Computed values

Formula	Symmetry	System	Theory	Defect formation energy E^f for a mid-gap Fermi level [eV]
RhSF	P3m1	Cl on S's site, in the growth that favours it most	r2SCAN+rVV10 with HSE06 band edges	1.01